| compound | case | theory | transition level above valence band (+5/+4) [eV] | transition level below conduction band (+5/+4) [eV] | transition level above valence band (+4/+3) [eV] | transition level below conduction band (+4/+3) [eV] | transition level above valence band (+3/+2) [eV] | transition level below conduction band (+3/+2) [eV] |
|---|---|---|---|---|---|---|---|---|
| M'-type yttrium orthotantalate | interstitial Ta | HSE | 2.63 | 3.05 | 3.04 | 2.63 | 3.22 | 2.45 |